DFT results

Formula; Symmetry; Case; Functional; Remark; Result
ScLiSSe; R3m, #160; -; r2SCAN-L; -; energy of formation -1.81 eV per atom
zinc-blende GaAs; F-43m; Zn on Ga's site next to interstitial Li; HSE; shallow levels aren't counted; only stable charge 0 e
Sr3CaSb2O9; P21/c; -; r²SCAN; -; calculated least direct gap with spin-orbit coupling 2.54 eV
CrNi₂B₄; Immm, #71; -; r²SCAN; -; "elastic constant (C11) 370 GPa; elastic constant (C12) 145 GPa; elastic constant (C13) 151 GPa; elastic constant (C22) 533 GPa; elastic constant (C23) 156 GPa; elastic constant (C33) 555 GPa"
BaTi2O5; Pnma; Pm on Ba's site; r2SCAN with HSE06 band edges; further charges may be stable; "zero phonon line (hole capture at charge 0) 3.98 eV; relaxation energy (hole capture at charge 0) 0.78 eV; mean phonon energy (hole capture at charge 0) 80 meV; lower bound on the Huang Rhys factor (hole capture at charge 0) 9.8; classical barrier to nonradiative capture (hole capture at charge 0) 3.29 eV; emission peak if radiative (hole capture at charge 0) 3.20 eV"
Rb₂NaScBi₂; Ibam, #72; -; r2SCAN+rVV10; -; "energy above hull 0.0 meV/atom; cohesive energy 2.72 eV/atom; density 4.79 g/cm³; formation energy with spin-orbit coupling -0.686 eV/atom"
FeSbSe; P21/c; at 600 K; r²SCAN; -; "lattice thermal conductivity 7.6 W/(m K); isotopically pure lattice thermal conductivity 7.7 W/(m K); lattice thermal conductivity in 100 nm grains 4.9 W/(m K); lattice thermal diffusivity 3.4 mm²/s; isochoric heat capacity 2.25 MJ/(m³ K); heat capacity weighted anharmonic linewidth percent of frequency 0.92"
MgPdPt2O6; Cmmm; interstitial O, in equilibrium with the phases into which the crystal would decompose; r2SCAN with HSE06 band edges; -; "formation energy with Fermi level at valence band top (charge +1) 2.47 eV; formation energy with Fermi level at valence band top (charge 0) 2.91 eV; formation energy with Fermi level at valence band top (charge -1) 6.03 eV; formation energy with Fermi level at valence band top (charge -2) 7.88 eV"